DFT results

1. monoclinic Rb3BaAc2O6 [C2/m]: HSE06 max. abs. magnetic moment per O atom (within atomic spheres) 0.27 Bohr magnetons
2. tetragonal MoNi6Pd [P4/mmm]: r2SCAN molybdenum 4d density of states at the Fermi energy per eV per molybdenum atom 0.59, nickel 3d density of states at the Fermi energy per eV per nickel atom 0.51, palladium 4d density of states at the Fermi energy per eV per palladium atom 0.47
3. monoclinic CoRuP4 [P2/m]: r2SCAN real part of the dielectric function at 633 nm 19, imaginary dielectric function ε_2(633 nm) 9.7
4. tetragonal La2Pd5Cu2 [P4/mmm]: r2SCAN electronic density of states at the Fermi level N(E_F) 0.32 per eV per atom
5. MgHfPd2Bi2 [I-42d]: r2SCAN shear modulus μ 36.9 GPa, modulus of elasticity 98.2 GPa, negative ratio of transverse to axial strain 0.33, density 10.3 g/cm^3, incompressibility K 95.6 GPa, universal anisotropic index 0.13
6. trigonal nickel oxide [P-3m1]: r²SCAN+U magnetic moment per atom 0.0 μB/atom
7. rhombohedral magnesium aluminate [R3m]: r2SCAN elastic modulus c11 379 GPa, elastic modulus c12 126 GPa, elastic modulus c13 96.8 GPa, elastic modulus c33 399 GPa, elastic modulus c44 94.8 GPa, elastic modulus c14 41.3 GPa
8. rhombohedral FrBi(SeO4)2 [R-3]: r2SCAN O 2p orbital occupancy per atom 4.9, normalized first moment of the occupied O 2p projected density of states about the VBM -2.39 eV
9. trigonal BaCa2O3 [P-3m1]: a fit to the RPA's screening (on r²SCAN's bands) inverse screening length 1.40 Å⁻¹
10. monoclinic CaAg(SeO3)2 [C2/c]: r2SCAN E_hull 66 meV per atom, cohesive energy per atom 3.98 eV/atom, density 4.44 g/cm^3
11. monoclinic Cs3HgF6 [P21/c]: r²SCAN shifted to the HSE06 gap RI (long-wavelength limit) 1.64, electronic part of the relative permittivity (ε_el) 2.69, refractive index n (λ = 589 nm) 1.84, long-wavelength refractive-index anisotropy 0.064, birefringence at a wavelength of 589 nm 0.079, photon energy at which the direct absorption coefficient reaches 1 μm⁻¹ 1.53 eV
12. In3P6N13 [R3m], (10-11) surface: r2SCAN (remark: may be polar) γ_surf 1.8 J/m²